Simulation summary

Calculations on Hf₃FeRh₂GaAl₂ (Imm2) with DFT (r2SCAN) yield an electronic density of states N(E_F) with SO coupling of 0.41 per eV per atom. With DFT (r2SCAN), we obtain for Y4PtBi (P21/m) a B/G of 2.24, a longitudinal speed of sound of 3.52 km/s, a S-wave velocity V_S of 1.86 km/s, an average elastic wave velocity v_m of 2.08 km/s, a Debye temperature (Θ_D) of 203 K and a κ_ph,min of 0.43 W m-1 K-1. With DFT (r2SCAN), we obtain for Ba₃AgSb₂O₉ (P3̄m1) a D(E_F) of 0.079 per eV per atom. With DFT (r2SCAN), we obtain for V6Mn5Ir (Immm) a μ_0M of 0.086 T and a spin polarization ratio at the Fermi level of 11 %.